Calculated properties

Within HSE06, B on Si's site next to interstitial F in alpha-quartz SiO2 (space group P3221) (remark: B_Si–F_i(0) can rearrange into a lower defect; B_Si–F_i can rearrange into a lower defect; F_i can rearrange into a lower defect) is found to have a binding energy of the complex for neutral defects (positive = bound) of 2.62 eV.
Be on Si's site next to P on C's site in 4H-SiC (space group P63mc) was studied in HSE06, where its binding energy of the complex for Fermi level at the valence band maximum (positive = bound) equals 1.17 eV, its binding energy of the complex for Fermi level in the middle of the gap (positive = bound) equals 1.83 eV, its binding energy of the complex for Fermi level at the conduction band minimum (positive = bound) equals 1.83 eV and its binding energy of the complex for neutral defects (positive = bound) equals 4.17 eV.